Calculations on Sr3MgFe2O6 [P4/mmm] with r2SCAN+rVV10 yield a volume of the conventional unit cell of 162.6 Å³ and a number of formula units Z of 1. With r2SCAN meta-GGA, we obtain for MoB [I4<sub>1</sub>/amd] a cell volume (16 atoms) of 165.3 Å³.